Calculated properties

## CoRuSe2 [P-4m2], 99Ru Mössbauer spectrum
r²SCAN+rVV10 results
δ(Ru) relative to metallic Ru: -0.43 mm/s
nuclear quadrupole coupling constant of ruthenium: 0.06 mm/s
EFG V_zz (Ru): 0.77 ×10²¹ V/m²
asymmetry parameter of the electric field gradient at Ru: 0.00

## NiRuCuGe [F-43m], 99Ru Mössbauer spectrum
DFT-r2SCAN results
δ(Ru) relative to metallic Ru: -0.52 mm/s
nuclear quadrupole coupling constant of ruthenium: 0.00 mm/s

## AgRu2La5 [I4/mcm], Ru-99 Moessbauer spectrometry
DFT-r2SCAN results
δ(Ru) relative to metallic Ru: 0.20 mm/s
nuclear quadrupole coupling constant of ruthenium: -0.25 mm/s
EFG V_zz (Ru): -3.28 ×10²¹ V/m²
asymmetry parameter of the electric field gradient at Ru: 0.40